DFT results

Compound; Space group; Method; Cell volume [Å³]; Number of atoms in the cell
CdZn2Se3; Imm2; DFT (PBEsol); 289.3; 12
SrTaPt; P4/nmm; LAK; 158.5; 6